Computed values

crystal, symmetry, functional, result
Rh₃TiHf₂, No. 71, DFT (r2SCAN), absorptive part of the interband relative permittivity at 3 eV 17; absorptive part of the interband relative permittivity at 5 eV 12
ordered ZrSb₀.₂₅As₀.₂₅P₀.₅, No. 187, DFT (r2SCAN), absorptive part of the interband relative permittivity at 0.5 eV 56; absorptive part of the interband relative permittivity at 0.75 eV 42; absorptive part of the interband relative permittivity at 1 eV 34; absorptive part of the interband relative permittivity at 1.25 eV 29; absorptive part of the interband relative permittivity at 1.5 eV 22; absorptive part of the interband relative permittivity at 2 eV 18
V₃Nb₂P₂, No. 12, DFT (r2SCAN), absorptive part of the interband relative permittivity at 0.5 eV 85; absorptive part of the interband relative permittivity at 0.75 eV 51; absorptive part of the interband relative permittivity at 1 eV 45; absorptive part of the interband relative permittivity at 1.25 eV 39; absorptive part of the interband relative permittivity at 1.5 eV 33; absorptive part of the interband relative permittivity at 2 eV 24
Zn₄Ag₂Ca₃, No. 12, DFT (r2SCAN), absorptive part of the interband relative permittivity at 0.5 eV 97; absorptive part of the interband relative permittivity at 0.75 eV 58; absorptive part of the interband relative permittivity at 1 eV 31; absorptive part of the interband relative permittivity at 1.25 eV 18; absorptive part of the interband relative permittivity at 1.5 eV 14; absorptive part of the interband relative permittivity at 2 eV 10
Al₂Pd₅Ba, No. 71, DFT (r2SCAN), absorptive part of the interband relative permittivity at 3 eV 12; absorptive part of the interband relative permittivity at 5 eV 4.2
GaZnCa₂, No. 123, DFT (r2SCAN), absorptive part of the interband relative permittivity at 3 eV 7.5; absorptive part of the interband relative permittivity at 5 eV 5.1
Ru₆Ta₇B₈, No. 175, DFT (r2SCAN), absorptive part of the interband relative permittivity at 3 eV 23; absorptive part of the interband relative permittivity at 5 eV 13
ZnNi₈Zr₃, No. 160, DFT (r2SCAN), absorptive part of the interband relative permittivity at 0.5 eV 103; absorptive part of the interband relative permittivity at 0.75 eV 61; absorptive part of the interband relative permittivity at 1 eV 51; absorptive part of the interband relative permittivity at 1.25 eV 51; absorptive part of the interband relative permittivity at 1.5 eV 44; absorptive part of the interband relative permittivity at 2 eV 23
Zn₆AgCu, No. 123, DFT (r2SCAN), absorptive part of the interband relative permittivity at 3 eV 15; absorptive part of the interband relative permittivity at 5 eV 3.0
In₂CuMg₈, No. 71, DFT (r2SCAN), absorptive part of the interband relative permittivity at 3 eV 7.4; absorptive part of the interband relative permittivity at 5 eV 1.5
Rh₂MgSc, No. 123, DFT (r2SCAN), absorptive part of the interband relative permittivity at 0.5 eV 17; absorptive part of the interband relative permittivity at 0.75 eV 54; absorptive part of the interband relative permittivity at 1 eV 32; absorptive part of the interband relative permittivity at 1.25 eV 24; absorptive part of the interband relative permittivity at 1.5 eV 19; absorptive part of the interband relative permittivity at 2 eV 13
Al₂PtSrGe, No. 107, DFT (r2SCAN), absorptive part of the interband relative permittivity at 3 eV 16; absorptive part of the interband relative permittivity at 5 eV 7.9